Crystal, Space group, Case, Functional, Valence band maximum below the vacuum level [eV]
kyawthuite (bismuth antimonate), -, "(1 0 0) facet, a half layer of Bi termination above O, from the bulk band edges", r2SCAN meta-GGA, 5.61
Ag1 Al1 Se4 Zn2(0 0 1) surface, No. 121, "a half layer of Zn termination above 2 Se, from the bulk band edges", HSE06 hybrid DFT, 6.04
InGaAsSb, P2221, "(110) surface, 4.3 Å film", DFT (PBEsol), 5.01
In1 Ni2 Sb1 Zr2(0 0 1) surface, No. 122, "Zr2InSb termination above 2 Ni, from the bulk band edges", r2SCAN meta-GGA, 4.41